formula  space group  theory  result
NaHgAlCl₄  P2₁/m  r²SCAN+rVV10  modulus of the aluminum nuclear quadrupole coupling e²Qq/h 3.91 MHz; maximum aluminum nuclear quadrupole resonance (NQR) frequency 1.17 MHz
MgInGaSe₄  I4̄  r²SCAN+rVV10  modulus of the indium nuclear quadrupole coupling e²Qq/h 0.638 MHz; maximum indium nuclear quadrupole resonance (NQR) frequency 0.106 MHz; EFG tensor eigenvalue Vzz for Ga 1.46 ×10²¹ V/m²; asymmetry parameter of the electric field gradient at Ga 0.00; modulus of the gallium nuclear quadrupole coupling e²Qq/h 6.02 MHz; maximum gallium nuclear quadrupole resonance (NQR) frequency 3.01 MHz
CsK₂Yb(PO₄)₂  P3̄m1  DFT-r2SCAN  modulus of the potassium nuclear quadrupole coupling e²Qq/h 0.059 MHz; maximum potassium nuclear quadrupole resonance (NQR) frequency 0.030 MHz; EFG tensor eigenvalue Vzz for P -2.62 ×10²¹ V/m²; asymmetry parameter of the electric field gradient at P 0.00
HfTi₃C₂  P3̄m1  DFT-r2SCAN  modulus of the titanium nuclear quadrupole coupling e²Qq/h 9.51 MHz; maximum titanium nuclear quadrupole resonance (NQR) frequency 2.02 MHz